Calculated properties

Within r2SCAN, Hf6RbN8 [P2/m, No. 10] is found to have a volume of the conventional unit cell of 222.6 Å³, a number of formula units Z of 1 and a volume per atom of 14.84 Å³.
Al2GaTiAs4 [P-4m2, No. 115] was studied in PET-OMat-S (machine-learned potential), where its volume of the conventional unit cell (Z = 1) equals 192.1 Å³ and its volume per atom equals 24.01 Å³.
MnZrYB6 [Pbam, No. 55] was studied in r2SCAN, where its volume of the conventional unit cell (Z = 4) equals 352.1 Å³ and its volume per atom equals 9.780 Å³.
Ga2AlAs3 [P3m1] was studied in PBEsol, where its volume of the conventional unit cell (12 atoms) equals 273.4 Å³.
Sn2ZrSr3O9 [P4/mmm, No. 123] was studied in CHGNet 0.3.0 (machine-learned potential), where its volume of the conventional unit cell equals 213.4 Å³ and its number of formula units Z equals 1.
Sn4CdMgO6 [Pm, No. 6] was studied in MACE-MPA-0+D3(BJ) (machine-learned potential), where its volume of the conventional unit cell (12 atoms) equals 208.4 Å³.
HgGeTe [Pmn2_1, No. 31] was studied in PET-OMAD-S (machine-learned potential), where its volume of the conventional unit cell equals 168.1 Å³ and its number of atoms in the cell equals 6.
Ga2Ag3 [P-3m1, No. 164] was studied in PET-MAD-S 1.6 (machine-learned potential), where its volume of the conventional unit cell equals 94.11 Å³ and its number of formula units Z equals 1.
Within PET-OMAD-S (machine-learned potential), In2Al3NAs4 [R3m] is found to have a volume of the conventional unit cell (hexagonal axes, Z = 3) of 665.2 Å³.
Within HSE06, Cu4TaNb3O12 [C2] is found to have a volume of the conventional unit cell (40 atoms) of 562.3 Å³.
Within optB88-vdW, Mo4HfSe9Te [P3m1, No. 156] is found to have a volume of the conventional unit cell (15 atoms) of 337.1 Å³ and a volume per atom of 22.47 Å³.
tetragonal CHN [I4mm, No. 107] was studied in SevenNet-0+D3(BJ) (machine-learned potential), where its volume of the conventional unit cell equals 86.12 Å³ and its number of formula units Z equals 2.
Within r2SCAN, PrS2H2Br [P2_1/m, No. 11] is found to have a volume of the conventional unit cell (12 atoms) of 241.6 Å³ and a volume per atom of 20.13 Å³.
Within r2SCAN, CoGdGe3 [I4mm, No. 107] is found to have a volume of the conventional unit cell of 175.8 Å³ and a number of formula units Z of 2.
Within r2SCAN, ZrSc3N4 [I4/mmm, No. 139] is found to have a volume of the conventional unit cell (16 atoms) of 184.3 Å³.
barium sulphite [P2_1/m, No. 11] was studied in SevenNet-0 (machine-learned potential), where its volume of the conventional unit cell (Z = 2) equals 171.3 Å³.
Within MS2, Al3Pt4Ti [P4/mmm, No. 123] is found to have a volume of the conventional unit cell of 116.4 Å³ and a number of formula units Z of 1.
Within r2SCAN, Sn4Si3 [R3m, No. 160] is found to have a volume of the conventional unit cell (hexagonal axes, Z = 6) of 1189 Å³.
Al5InP3Sb3 [P3m1, No. 156] was studied in MACE-MPA-0 (machine-learned potential), where its volume of the conventional unit cell equals 307.0 Å³ and its number of formula units Z equals 1.
Within PBE, Zn2PI [Cm] is found to have a volume of the conventional unit cell of 184.2 Å³, a number of formula units Z of 2 and a volume per atom of 23.03 Å³.
Within PBEsol, calcium hafnium sulfide [P3m1, No. 156] is found to have a volume of the conventional unit cell of 106.8 Å³ and a number of atoms in the cell of 5.
In3La [Pm-3m, No. 221] was studied in r2SCAN, where its volume of the conventional unit cell (Z = 1) equals 108.3 Å³.
MgCaF4 [P4/mmm, No. 123] was studied in r2SCAN, where its volume of the conventional unit cell equals 70.04 Å³, its number of atoms in the cell equals 6 and its volume per atom equals 11.67 Å³.
NaAlPo2 [I4/mcm] was studied in SCAN+rVV10, where its volume of the conventional unit cell equals 485.1 Å³, its number of atoms in the cell equals 16 and its volume per atom equals 30.32 Å³.
LaSr [P-3m1, No. 164] was studied in PBEsol, where its volume of the conventional unit cell equals 168.7 Å³, its number of formula units Z equals 2 and its volume per atom equals 42.19 Å³.
Within MACE-MPA-0 (machine-learned potential), Sc2SnS4 [Cmcm] is found to have a volume of the conventional unit cell (28 atoms) of 600.7 Å³ and a volume per atom of 21.45 Å³.
Within r2SCAN, Ru2GeP [P21/c] is found to have a volume of the conventional unit cell of 224.0 Å³, a number of formula units Z of 4 and a volume per atom of 14.00 Å³.
Within r2SCAN, Cs2KLaF6 [Fm-3m] is found to have a volume of the conventional unit cell (Z = 4) of 914.8 Å³.
ZnIn2Te4 [I-4] was studied in LDA, where its volume of the conventional unit cell equals 442.3 Å³ and its number of atoms in the cell equals 14.
Within PET-OMat-S (machine-learned potential), Cd4PbSn3S8 [Pmm2] is found to have a volume of the conventional unit cell of 371.5 Å³ and a number of atoms in the cell of 16.
Within PBEsol, Ag3RhSc4 [P4/mmm, No. 123] is found to have a volume of the conventional unit cell (8 atoms) of 148.1 Å³.
AlBiTeCl4 [I-4, No. 82] was studied in r2SCAN, where its volume of the conventional unit cell equals 1789 Å³, its number of atoms in the cell equals 56 and its volume per atom equals 31.94 Å³.